Simulation summary

According to HSE06 hybrid DFT, CsAuSe (cesium gold selenide) in Cmcm, No. 63 has a unit cell volume (12 atoms) of 460.8 Å³.
At the GGA-PBE level, Al in Fm-3m shows a unit cell volume (4 atoms) of 65.90 Å³ and a volume per atom of 16.48 Å³.
At the r2SCAN meta-GGA level, Co2Ir intermetallic in P-3m1, No. 164 shows a unit cell volume of 74.04 Å³ and a number of formula units Z of 2.
At the PET-MAD-S 1.6 (machine-learned potential) level, CaSiPAs in I2_12_12_1, No. 24 shows a unit cell volume of 366.6 Å³ and a number of formula units Z of 4.
At the MACE-MPA-0 (machine-learned potential) level, K3Ag6NbP2S12 in I222, No. 23 shows a unit cell volume (48 atoms) of 1157 Å³.
At the PBEsol+D3 level, ordered InP0.5As0.5 in P-4m2, No. 115 shows a unit cell volume of 106.5 Å³ and a number of atoms in the cell of 4.
At the DFT-LDA level, BeHgZnTe3 (beryllium mercury zinc telluride) in Imm2, No. 44 shows a unit cell volume (12 atoms) of 326.1 Å³.
At the r2SCAN+rVV10 level, Mg2Al2Se5 (magnesium aluminum selenide) in P-3m1, No. 164 shows a unit cell volume (Z = 1) of 207.9 Å³.
According to GGA-PBE, NbMoN2 (niobium molybdenum nitride) in P-6m2, No. 187 has a unit cell volume (Z = 2) of 83.83 Å³ and a volume per atom of 10.48 Å³.
At the GGA-PBEsol level, Ta7Cu6 intermetallic in R-3m, No. 166 shows a unit cell volume (hexagonal axes, Z = 3) of 574.5 Å³.
At the GGA-PBE level, NiIn3 intermetallic in P4/mmm, No. 123 shows a unit cell volume of 86.12 Å³ and a number of atoms in the cell of 4.
At the r2SCAN meta-GGA level, Zn3CoN in P4/mmm shows a unit cell volume (5 atoms) of 62.23 Å³ and a volume per atom of 12.45 Å³.